Simulation summary

Calculations on MoSSe (space group No. 12) with SevenNet-0+D3(BJ) (machine-learned potential) yield a unit cell volume of 453.0 Å³ and a number of formula units Z of 8.
Calculations on L12 CrPt3 (space group Pm-3m) with rev-vdW-DF2 yield a unit cell volume (4 atoms) of 59.00 Å³.
With DFT (LDA), we obtain for Li2CdSnSe4 (space group No. 121) a unit cell volume of 396.0 Å³ and a number of atoms in the cell of 16.
Calculations on RbVCl6 (space group No. 216) with DFT-PBEsol yield a unit cell volume (32 atoms) of 923.3 Å³ and a volume per atom of 28.85 Å³.
With r2SCAN+rVV10, we obtain for C8H18N12 (space group P-1) a unit cell volume (Z = 2) of 636.9 Å³.
With DFT-PBEsol, we obtain for ordered In0.5Ga0.5N (space group No. 156) a unit cell volume (4 atoms) of 53.59 Å³.
With DFT-r2SCAN, we obtain for Cs3Pt6Sn2Ge4 (space group No. 69) a unit cell volume (Z = 4) of 1675 Å³.
Calculations on Ba4ZrPb3O12 (space group Im-3m) with DFT (LDA) yield a unit cell volume of 602.3 Å³ and a number of atoms in the cell of 40.
With HISS, we obtain for CuGaAl (space group F-43m) a unit cell volume (Z = 4) of 188.2 Å³ and a volume per atom of 15.69 Å³.
With r2SCANh, we obtain for LiNbO3-type ZnSnO3 (space group No. 161) a unit cell volume (hexagonal axes, 30 atoms) of 333.9 Å³ and a volume per atom of 11.13 Å³.
Calculations on Sb2Te (space group P21/m) with rev-vdW-DF2 yield a unit cell volume of 196.0 Å³ and a number of atoms in the cell of 6.
Calculations on W2MoCo2Si4 (space group No. 156) with HSE03+SOC yield a unit cell volume (Z = 1) of 131.8 Å³.